DFT results

Formula  Space group  Functional  Total magnetization excluding 4f moments [μB per formula unit]  Magnetization excluding 4f moments [T]  Degree of spin polarisation at the Fermi energy in per cent (4f moments omitted)
Sm3Rh  Pnma  r2SCAN  0.44  0.045  4